Simulation summary

## rhombohedral ReSc₆O₁₂ in No. 148, start: r²SCAN
G₀W₀@r2SCAN results
CBM exchange splitting ΔEex (G₀W₀/r²SCAN): 0.30 eV
valence band edge spin splitting (G0W0 on r2SCAN): 2.24 eV